DFT results

DFT (r2SCAN) gives monoclinic Pt₅B₂ (C2/c) a volume of 13 Å³ per atom.
DFT (r2SCAN) predicts that orthorhombic SnSe (Pbca) has a net magnetic moment μ of 0.0 μB per atom.
DFT (r2SCAN) gives tetragonal Fe₂Zn₃ (I4/mmm) an average Fe Bader charge of 0.11 e and an average Zn Bader charge of -0.07 e.
DFT (r2SCAN) gives cubic HfMnRuIr (F4̄3m) a net magnetic moment μ of 1.1 μB per atom.
SOGGA predicts that triclinic As₄SO₇ (P1̄) (3 GPa) has a calculated direct band gap of 2.721 eV.
DFT (r2SCAN) gives tetragonal MoFe₂GaN (P4/mmm) a net magnetic moment μ of 0.8 μB per atom.
hybrid DFT (HSE06) predicts that Mn4O7F (P1) has a calculated Eg (direct) of 1.26 eV.
HSE06+SOC gives conduction electrons in monoclinic Sc₂S₃ (C2/m) a max. power factor/τ (T = 300 K) of 11 ×10¹⁰ W/(m K² s), a max. power factor/τ (T = 600 K) of 30 ×10¹⁰ W/(m K² s) and a max. power factor/τ (T = 900 K) of 48 ×10¹⁰ W/(m K² s).